crystal	symmetry	system	functional	remark	result	measured
triclinic copper manganese oxide CuMnO3	P-1, triclinic	-	r2SCAN meta-GGA	-	density 5.74 g/cm3; formation energy with respect to competing phases 11 meV/atom; cohesive energy Ec 4.63 eV per atom	-
tetragonal Ru-In compound RuIn2	P4/mmm, tetragonal	-	r2SCAN meta-GGA	-	density 8.694 g/cm3; mean nearest-neighbour distance 2.739 Å; cell length a 4.554 Å; unit cell dimension c 3.045 Å; average distance from the In site to its 15 nearest neighbors 3.473 Å	-
non-crystalline P9Se91	-	-	r²SCAN+rVV10	a learned potential made the glass	density 4.10 g/cm3	-
rhombohedral indium tantalum oxide In2Ta4O11	R-3c, rhombohedral	-	r2SCAN meta-GGA	-	density 8.75 g/cm3; formation energy with respect to competing phases 49 meV/atom	-
AgPbF3	Pnma	-	r²SCAN+rVV10	-	density 7.29 g/cm3; formation energy with respect to competing phases 87 meV/atom; cohesive energy Ec 3.72 eV per atom	-
hexagonal thorium iridium boride ThIr3B2	P6/mmm, hexagonal	-	r2SCAN meta-GGA	-	density 16.49 g/cm3; formation energy with respect to competing phases 23 meV/atom; cohesive energy Ec 7.36 eV per atom; Fermi-level density of states 0.31 per eV per atom	-
YNiGaS4	P4122	-	r²SCAN+rVV10	-	density 4.09 g/cm3; cohesive energy Ec 4.74 eV per atom	-
trigonal GaSeSi	P-3m1, trigonal	-	r²SCAN+D4	-	density 4.22 g/cm3; formation energy with respect to competing phases 3 meV/atom	-
amorphous Fe59Co21Zr13Ga7	-	-	r2SCAN meta-GGA	a learned potential made the glass	density 7.735 g/cm3; average atomic coordination 12.49; average bond length 2.666 Å; ΔE_form 0.000 eV per atom	-
YTaNb2O6	C2221	-	r2SCAN meta-GGA	-	density 7.19 g/cm3; formation energy with respect to competing phases 39 meV/atom; cohesive energy Ec 7.18 eV per atom	-
amorphous Al73Mg27 oxide	-	-	r²SCAN+rVV10	a learned potential made the glass	density 3.004 g/cm3; elastic modulus 139.304 GPa; average cation coordination number 4.486; average bond length 1.857 Å; ΔE_form -3.157 eV per atom	-
hexagonal magnesium zirconium telluride MgZrTe3	P63/mmc, hexagonal	-	r²SCAN+rVV10	-	density 4.88 g/cm3; formation energy with respect to competing phases 261 meV/atom; cohesive energy Ec 3.85 eV per atom	-
monoclinic vanadium chromium boride VCrB2	P21/m, monoclinic	-	r2SCAN meta-GGA	-	density 6.03 g/cm3; cohesive energy Ec 5.80 eV per atom; Fermi-level density of states 0.521 per eV per atom	-
CuGa3As2Te2	C2	-	r2SCAN meta-GGA	-	density 5.61 g/cm3; formation energy with respect to competing phases 42 meV/atom; cohesive energy Ec 3.19 eV per atom	-
orthorhombic Ag2MnS4Sb	Pmn21, orthorhombic	-	r2SCAN meta-GGA	-	density 4.54 g/cm3	-
orthorhombic ditantalum nitride	Pnnm, orthorhombic	spin polarization neglected	r2SCAN meta-GGA	-	density 15.70 g/cm3; cohesive energy Ec 7.90 eV per atom; Fermi-level density of states 0.392 per eV per atom	Ta2N (P63/mmc): density = 15.6 g/cm³ (300 K, bulk material), cohesive energy = 7.98 eV per atom (atomization enthalpy at 298 K, thermochemical cycle)
monoclinic Br2IZr	C2, monoclinic	-	r²SCAN+rVV10	-	density 4.77 g/cm3; formation energy with respect to competing phases 37 meV/atom; cohesive energy Ec 3.96 eV per atom	-
amorphous Fe69B18Nb7Ge6	-	-	r2SCAN meta-GGA	a learned potential made the glass	density 7.53 g/cm3	-
orthorhombic Cd3SSe2	Immm, orthorhombic	-	r2SCAN meta-GGA	-	density 6.612 g/cm3; mean nearest-neighbour distance 2.773 Å; cell length a 3.963 Å; cell parameter along the b axis 5.614 Å; unit cell dimension c 11.90 Å; average distance from the Cd site to its 6 nearest neighbors 2.806 Å	-
monoclinic Rb2S7Sb4	P21/c, monoclinic	-	r²SCAN+rVV10	-	density 4.00 g/cm3; formation energy with respect to competing phases 6 meV/atom; cohesive energy Ec 3.31 eV per atom	-
orthorhombic MoS6Se2Ta3	Imm2, orthorhombic	-	r²SCAN+rVV10	-	density 6.93 g/cm3	-
tetragonal niobium molybdenum manganese boride NbMoMnB2	P4/mbm, tetragonal	-	r2SCAN meta-GGA	-	density 7.89 g/cm3; formation energy with respect to competing phases 13 meV/atom; cohesive energy Ec 6.11 eV per atom; Fermi-level density of states 0.30 per eV per atom	-
tetragonal Ge2MgSe5	I-42d, tetragonal	-	r²SCAN+rVV10	-	density 4.34 g/cm3; formation energy with respect to competing phases 33 meV/atom; cohesive energy Ec 3.50 eV per atom	-
orthorhombic germanium(IV) sulfide	Ibam, orthorhombic	-	r2SCAN meta-GGA	-	density 2.67 g/cm3; formation energy with respect to competing phases 29 meV/atom; cohesive energy Ec 3.64 eV per atom	GeS2 (orthorhombic, Fdd2): density = 2.94 g/cm³ (single crystal); GeS2 (phase not stated): cohesive energy = 3.63 eV per atom (heats of formation)
monoclinic Fe4Mg3MnMo4O16	P2, monoclinic	-	r²SCAN+U	-	density 5.21 g/cm3; formation energy with respect to competing phases 2 meV/atom	-
Cd2HgS3	P-4m2	-	r2SCAN meta-GGA	-	density 5.639 g/cm3; mean nearest-neighbour distance 2.548 Å; cell length a 4.173 Å; unit cell dimension c 17.64 Å; average distance from the S site to its 4 nearest neighbors 2.552 Å	-
orthorhombic Lu-Os-Al compound LuOs2Al10	Cmcm, orthorhombic	-	r2SCAN meta-GGA	-	density 6.59 g/cm3; formation energy with respect to competing phases -20 meV/atom; cohesive energy Ec 4.83 eV per atom; Fermi-level density of states 0.26 per eV per atom	-
orthorhombic cobalt gallium niobium oxide CoGaNbO6	Pna21, orthorhombic	-	r²SCAN+U	-	density 4.91 g/cm3; formation energy with respect to competing phases 192 meV/atom	-
amorphous Ge22Se40Te38	-	-	r²SCAN+rVV10	a learned potential made the glass	density 4.785 g/cm3; elastic modulus 16.493 GPa; average atomic coordination 2.477; average bond length 2.518 Å; ΔE_form -0.073 eV per atom	-
tetragonal ordered Mg0.5Hg0.5SiSb2	I-4, tetragonal	-	DFT (PBEsol)	-	density 5.351 g/cm3; mean nearest-neighbour distance 2.638 Å; cell length a 6.318 Å; unit cell dimension c 11.95 Å; average distance from the Hg site to its 4 nearest neighbors 2.798 Å	-
FeNi8Cu6	P-3m1	-	r2SCAN meta-GGA	-	density 9.16 g/cm3; formation energy with respect to competing phases 44 meV/atom; cohesive energy Ec 4.34 eV per atom; Fermi-level density of states 0.72 per eV per atom	-
non-crystalline S26Sb23Se51	-	-	r²SCAN+rVV10	a learned potential made the glass	density 4.29 g/cm3	-